Simulation summary

r2SCAN+SOC gives hole carriers in tetragonal Ba2ScO3F (I4mm) a thermoelectric power at 900 K and a carrier density of 1e+18 cm⁻³ of 789 μV K⁻¹, a thermoelectric power at 900 K and a carrier density of 1e+19 cm⁻³ of 591 μV K⁻¹, a thermoelectric power at 900 K and a carrier density of 1e+20 cm⁻³ of 393 μV K⁻¹ and a thermoelectric power at 900 K and a carrier density of 1e+21 cm⁻³ of 206 μV K⁻¹.

r2SCAN+SOC gives conduction-band electrons in monoclinic CaSeO4·2H2O (C2/c) a thermoelectric power at 900 K and a carrier density of 1e+18 cm⁻³ of -581 μV K⁻¹, a thermoelectric power at 900 K and a carrier density of 1e+19 cm⁻³ of -384 μV K⁻¹, a thermoelectric power at 900 K and a carrier density of 1e+20 cm⁻³ of -195 μV K⁻¹ and a thermoelectric power at 900 K and a carrier density of 1e+21 cm⁻³ of -55 μV K⁻¹.

r2SCAN+SOC gives holes in Li8Pb3 (R-3m) (remark: The undoped crystal's own electrons and holes change the coefficient by 10 μV/K or more up to 10²⁰ per cm³ at 300 K, up to 10²¹ at 600 K and up to 10²¹ at 900 K, and the second set's often at heavier doping and lower temperature too. Those values hang on the overlap, and on giving electrons and holes the same relaxation time. r2SCAN can close a real gap. HSE06 gives these bands no gap) a thermoelectric power at 900 K and a carrier density of 1e+18 cm⁻³ of 6 μV K⁻¹, a thermoelectric power at 900 K and a carrier density of 1e+19 cm⁻³ of 6 μV K⁻¹ and a thermoelectric power at 900 K and a carrier density of 1e+20 cm⁻³ of 6 μV K⁻¹.

r2SCAN+SOC gives hole carriers in triclinic ordered Sb2Se0.75S2.25 (P-1) (remark: The undoped crystal's own electrons and holes change the coefficient by 10 μV/K or more up to 10¹⁸ per cm³ at 900 K, and the second set's often at heavier doping and lower temperature too. Those values hang on the gap, and on giving electrons and holes the same relaxation time. r2SCAN usually makes a gap too narrow. In the DFT code and without spin-orbit coupling, HSE06 gives these bands a gap of 1.68 eV) a thermoelectric power at 900 K and a carrier density of 1e+18 cm⁻³ of 676 μV K⁻¹, a thermoelectric power at 900 K and a carrier density of 1e+19 cm⁻³ of 526 μV K⁻¹, a thermoelectric power at 900 K and a carrier density of 1e+20 cm⁻³ of 330 μV K⁻¹ and a thermoelectric power at 900 K and a carrier density of 1e+21 cm⁻³ of 144 μV K⁻¹.

r2SCAN+SOC gives conduction-band electrons in trigonal TlScMo2O8 (P-3m1) a thermoelectric power at 900 K and a carrier density of 1e+18 cm⁻³ of -758 μV K⁻¹, a thermoelectric power at 900 K and a carrier density of 1e+19 cm⁻³ of -560 μV K⁻¹, a thermoelectric power at 900 K and a carrier density of 1e+20 cm⁻³ of -362 μV K⁻¹ and a thermoelectric power at 900 K and a carrier density of 1e+21 cm⁻³ of -168 μV K⁻¹.

r2SCAN+SOC gives electrons in La2SnO5 (Pnma) a thermoelectric power at 900 K and a carrier density of 1e+18 cm⁻³ of -545 μV K⁻¹, a thermoelectric power at 900 K and a carrier density of 1e+19 cm⁻³ of -348 μV K⁻¹ and a thermoelectric power at 900 K and a carrier density of 1e+20 cm⁻³ of -165 μV K⁻¹.

HSE06+SOC predicts that conduction-band electrons in orthorhombic CdCrO4 (Cmcm) has a thermoelectric power at 900 K and a carrier density of 1e+18 cm⁻³ of -811 μV K⁻¹, a thermoelectric power at 900 K and a carrier density of 1e+19 cm⁻³ of -613 μV K⁻¹, a thermoelectric power at 900 K and a carrier density of 1e+20 cm⁻³ of -415 μV K⁻¹ and a thermoelectric power at 900 K and a carrier density of 1e+21 cm⁻³ of -223 μV K⁻¹.

r2SCAN+SOC predicts that conduction-band electrons in cotunnite (PbCl2) (Pnma) has a thermoelectric power at 900 K and a carrier density of 1e+18 cm⁻³ of -804 μV K⁻¹, a thermoelectric power at 900 K and a carrier density of 1e+19 cm⁻³ of -606 μV K⁻¹, a thermoelectric power at 900 K and a carrier density of 1e+20 cm⁻³ of -407 μV K⁻¹ and a thermoelectric power at 900 K and a carrier density of 1e+21 cm⁻³ of -211 μV K⁻¹.

HSE06+SOC predicts that conduction-band electrons in tetragonal ordered PtSe0.25S0.75 (P-4m2) has a thermoelectric power at 900 K and a carrier density of 1e+18 cm⁻³ of -696 μV K⁻¹, a thermoelectric power at 900 K and a carrier density of 1e+19 cm⁻³ of -499 μV K⁻¹, a thermoelectric power at 900 K and a carrier density of 1e+20 cm⁻³ of -303 μV K⁻¹ and a thermoelectric power at 900 K and a carrier density of 1e+21 cm⁻³ of -124 μV K⁻¹.

HSE06+SOC gives hole carriers in tetragonal ordered Zr0.75Ti0.25O2 (I-42m) a thermoelectric power at 900 K and a carrier density of 1e+18 cm⁻³ of 848 μV K⁻¹, a thermoelectric power at 900 K and a carrier density of 1e+19 cm⁻³ of 649 μV K⁻¹, a thermoelectric power at 900 K and a carrier density of 1e+20 cm⁻³ of 451 μV K⁻¹ and a thermoelectric power at 900 K and a carrier density of 1e+21 cm⁻³ of 256 μV K⁻¹.

HSE06+SOC predicts that conduction-band electrons in tetragonal PdB2O4 (I-42d) has a thermoelectric power at 900 K and a carrier density of 1e+18 cm⁻³ of -691 μV K⁻¹, a thermoelectric power at 900 K and a carrier density of 1e+19 cm⁻³ of -493 μV K⁻¹, a thermoelectric power at 900 K and a carrier density of 1e+20 cm⁻³ of -296 μV K⁻¹ and a thermoelectric power at 900 K and a carrier density of 1e+21 cm⁻³ of -110 μV K⁻¹.

HSE06+SOC predicts that conduction-band electrons in triclinic Bi4Nb2O11 (P-1) has a thermoelectric power at 900 K and a carrier density of 1e+18 cm⁻³ of -717 μV K⁻¹, a thermoelectric power at 900 K and a carrier density of 1e+19 cm⁻³ of -519 μV K⁻¹, a thermoelectric power at 900 K and a carrier density of 1e+20 cm⁻³ of -320 μV K⁻¹ and a thermoelectric power at 900 K and a carrier density of 1e+21 cm⁻³ of -122 μV K⁻¹.

HSE06+SOC gives hole carriers in rhombohedral AuAlS2 (R-3m) a thermoelectric power at 900 K and a carrier density of 1e+18 cm⁻³ of 800 μV K⁻¹, a thermoelectric power at 900 K and a carrier density of 1e+19 cm⁻³ of 602 μV K⁻¹, a thermoelectric power at 900 K and a carrier density of 1e+20 cm⁻³ of 406 μV K⁻¹ and a thermoelectric power at 900 K and a carrier density of 1e+21 cm⁻³ of 221 μV K⁻¹.

r2SCAN+SOC gives hole carriers in pseudowollastonite-type SrGeO3 a thermoelectric power at 900 K and a carrier density of 1e+18 cm⁻³ of 817 μV K⁻¹, a thermoelectric power at 900 K and a carrier density of 1e+19 cm⁻³ of 618 μV K⁻¹, a thermoelectric power at 900 K and a carrier density of 1e+20 cm⁻³ of 420 μV K⁻¹ and a thermoelectric power at 900 K and a carrier density of 1e+21 cm⁻³ of 223 μV K⁻¹.

r2SCAN+SOC predicts that electrons in K5Te3 (I4/m) (remark: The undoped crystal's own electrons and holes change the coefficient by 10 μV/K or more up to 10¹⁸ per cm³ at 300 K, up to 10¹⁹ at 600 K and up to 10²⁰ at 900 K, and the second set's often at heavier doping and lower temperature too. Those values hang on the gap, and on giving electrons and holes the same relaxation time. r2SCAN usually makes a gap too narrow. HSE06 gives these bands a gap of 0.75 eV) has a thermoelectric power at 900 K and a carrier density of 1e+18 cm⁻³ of -210 μV K⁻¹, a thermoelectric power at 900 K and a carrier density of 1e+19 cm⁻³ of -207 μV K⁻¹ and a thermoelectric power at 900 K and a carrier density of 1e+20 cm⁻³ of -166 μV K⁻¹.

HSE06+SOC gives hole carriers in orthorhombic SrMg2WN4 (Pmn21) a thermoelectric power at 900 K and a carrier density of 1e+18 cm⁻³ of 827 μV K⁻¹, a thermoelectric power at 900 K and a carrier density of 1e+19 cm⁻³ of 629 μV K⁻¹, a thermoelectric power at 900 K and a carrier density of 1e+20 cm⁻³ of 431 μV K⁻¹ and a thermoelectric power at 900 K and a carrier density of 1e+21 cm⁻³ of 235 μV K⁻¹.

r2SCAN+SOC predicts that conduction-band electrons in monoclinic Nd2O2(O2) (C2/m) has a thermoelectric power at 900 K and a carrier density of 1e+18 cm⁻³ of -747 μV K⁻¹, a thermoelectric power at 900 K and a carrier density of 1e+19 cm⁻³ of -549 μV K⁻¹, a thermoelectric power at 900 K and a carrier density of 1e+20 cm⁻³ of -353 μV K⁻¹ and a thermoelectric power at 900 K and a carrier density of 1e+21 cm⁻³ of -172 μV K⁻¹.

HSE06+SOC predicts that conduction-band electrons in triclinic Na2CaP2O7 (P-1) has a thermoelectric power at 900 K and a carrier density of 1e+18 cm⁻³ of -555 μV K⁻¹, a thermoelectric power at 900 K and a carrier density of 1e+19 cm⁻³ of -358 μV K⁻¹ and a thermoelectric power at 900 K and a carrier density of 1e+20 cm⁻³ of -173 μV K⁻¹.

HSE06+SOC predicts that conduction-band electrons in monoclinic Ba3Si2As4 (C2/c) has a thermoelectric power at 900 K and a carrier density of 1e+18 cm⁻³ of -611 μV K⁻¹, a thermoelectric power at 900 K and a carrier density of 1e+19 cm⁻³ of -415 μV K⁻¹, a thermoelectric power at 900 K and a carrier density of 1e+20 cm⁻³ of -232 μV K⁻¹ and a thermoelectric power at 900 K and a carrier density of 1e+21 cm⁻³ of -82 μV K⁻¹.

r2SCAN+SOC gives hole carriers in orthorhombic SrIn2O4 (Pnma) a thermoelectric power at 900 K and a carrier density of 1e+18 cm⁻³ of 881 μV K⁻¹, a thermoelectric power at 900 K and a carrier density of 1e+19 cm⁻³ of 683 μV K⁻¹, a thermoelectric power at 900 K and a carrier density of 1e+20 cm⁻³ of 485 μV K⁻¹ and a thermoelectric power at 900 K and a carrier density of 1e+21 cm⁻³ of 286 μV K⁻¹.

r2SCAN+SOC predicts that hole carriers in orthorhombic C4H14F5N2Sc (Ibam) (remark: The holes are so heavy that they may hop rather than move in bands, which the calculation assumes) has a thermoelectric power at 900 K and a carrier density of 1e+18 cm⁻³ of 838 μV K⁻¹, a thermoelectric power at 900 K and a carrier density of 1e+19 cm⁻³ of 640 μV K⁻¹, a thermoelectric power at 900 K and a carrier density of 1e+20 cm⁻³ of 441 μV K⁻¹ and a thermoelectric power at 900 K and a carrier density of 1e+21 cm⁻³ of 242 μV K⁻¹.

HSE06+SOC predicts that conduction-band electrons in orthorhombic CoAsS (Pmn21) has a thermoelectric power at 900 K and a carrier density of 1e+18 cm⁻³ of -153 μV K⁻¹, a thermoelectric power at 900 K and a carrier density of 1e+19 cm⁻³ of -514 μV K⁻¹, a thermoelectric power at 900 K and a carrier density of 1e+20 cm⁻³ of -343 μV K⁻¹ and a thermoelectric power at 900 K and a carrier density of 1e+21 cm⁻³ of -190 μV K⁻¹.

r2SCAN+SOC gives conduction-band electrons in orthorhombic LaAgO3 (Pbcm) (remark: The undoped crystal's own electrons and holes change the coefficient by 10 μV/K or more up to 10¹⁸ per cm³ at 900 K, and the second set's often at heavier doping and lower temperature too. Those values hang on the gap, and on giving electrons and holes the same relaxation time. r2SCAN usually makes a gap too narrow) a thermoelectric power at 900 K and a carrier density of 1e+18 cm⁻³ of -818 μV K⁻¹, a thermoelectric power at 900 K and a carrier density of 1e+19 cm⁻³ of -642 μV K⁻¹, a thermoelectric power at 900 K and a carrier density of 1e+20 cm⁻³ of -444 μV K⁻¹ and a thermoelectric power at 900 K and a carrier density of 1e+21 cm⁻³ of -249 μV K⁻¹.

HSE06+SOC predicts that holes in Cu2HgSnS4 (I-42m) has a thermoelectric power at 900 K and a carrier density of 1e+18 cm⁻³ of 204 μV K⁻¹, a thermoelectric power at 900 K and a carrier density of 1e+19 cm⁻³ of 507 μV K⁻¹, a thermoelectric power at 900 K and a carrier density of 1e+20 cm⁻³ of 324 μV K⁻¹ and a thermoelectric power at 900 K and a carrier density of 1e+21 cm⁻³ of 149 μV K⁻¹.

HSE06+SOC predicts that electrons in HgIn2Se4 (I-4) has a thermoelectric power at 900 K and a carrier density of 1e+18 cm⁻³ of -386 μV K⁻¹, a thermoelectric power at 900 K and a carrier density of 1e+19 cm⁻³ of -199 μV K⁻¹ and a thermoelectric power at 900 K and a carrier density of 1e+20 cm⁻³ of -70 μV K⁻¹.

r2SCAN+SOC gives hole carriers in orthorhombic Ca2MgAs2 (Cmc21) a thermoelectric power at 900 K and a carrier density of 1e+18 cm⁻³ of 672 μV K⁻¹, a thermoelectric power at 900 K and a carrier density of 1e+19 cm⁻³ of 475 μV K⁻¹, a thermoelectric power at 900 K and a carrier density of 1e+20 cm⁻³ of 284 μV K⁻¹ and a thermoelectric power at 900 K and a carrier density of 1e+21 cm⁻³ of 128 μV K⁻¹.

HSE06+SOC gives conduction-band electrons in tetragonal ordered Mg0.25Hg0.25Zn0.5Se (I-42m) a thermoelectric power at 900 K and a carrier density of 1e+18 cm⁻³ of -393 μV K⁻¹, a thermoelectric power at 900 K and a carrier density of 1e+19 cm⁻³ of -205 μV K⁻¹ and a thermoelectric power at 900 K and a carrier density of 1e+20 cm⁻³ of -71 μV K⁻¹.

r2SCAN+SOC gives conduction-band electrons in tetragonal ZnTiN2 (I-42d) a thermoelectric power at 900 K and a carrier density of 1e+18 cm⁻³ of -599 μV K⁻¹, a thermoelectric power at 900 K and a carrier density of 1e+19 cm⁻³ of -401 μV K⁻¹, a thermoelectric power at 900 K and a carrier density of 1e+20 cm⁻³ of -211 μV K⁻¹ and a thermoelectric power at 900 K and a carrier density of 1e+21 cm⁻³ of -69 μV K⁻¹.

HSE06+SOC predicts that hole carriers in cubic Ba2ZnTeO6 (Fm-3m) has a thermoelectric power at 900 K and a carrier density of 1e+18 cm⁻³ of 856 μV K⁻¹, a thermoelectric power at 900 K and a carrier density of 1e+19 cm⁻³ of 658 μV K⁻¹, a thermoelectric power at 900 K and a carrier density of 1e+20 cm⁻³ of 460 μV K⁻¹ and a thermoelectric power at 900 K and a carrier density of 1e+21 cm⁻³ of 263 μV K⁻¹.

HSE06+SOC gives hole carriers in tetragonal Ag3SbS4 (I-42m) a thermoelectric power at 900 K and a carrier density of 1e+18 cm⁻³ of 757 μV K⁻¹, a thermoelectric power at 900 K and a carrier density of 1e+19 cm⁻³ of 576 μV K⁻¹, a thermoelectric power at 900 K and a carrier density of 1e+20 cm⁻³ of 378 μV K⁻¹ and a thermoelectric power at 900 K and a carrier density of 1e+21 cm⁻³ of 189 μV K⁻¹.

r2SCAN+SOC gives conduction-band electrons in monoclinic YTaO4 (P21/c) a thermoelectric power at 900 K and a carrier density of 1e+18 cm⁻³ of -662 μV K⁻¹, a thermoelectric power at 900 K and a carrier density of 1e+19 cm⁻³ of -464 μV K⁻¹, a thermoelectric power at 900 K and a carrier density of 1e+20 cm⁻³ of -268 μV K⁻¹ and a thermoelectric power at 900 K and a carrier density of 1e+21 cm⁻³ of -84 μV K⁻¹.

HSE06+SOC predicts that hole carriers in monoclinic Zn3(AsO4)2 (P21/c) has a thermoelectric power at 900 K and a carrier density of 1e+18 cm⁻³ of 770 μV K⁻¹, a thermoelectric power at 900 K and a carrier density of 1e+19 cm⁻³ of 572 μV K⁻¹, a thermoelectric power at 900 K and a carrier density of 1e+20 cm⁻³ of 374 μV K⁻¹ and a thermoelectric power at 900 K and a carrier density of 1e+21 cm⁻³ of 184 μV K⁻¹.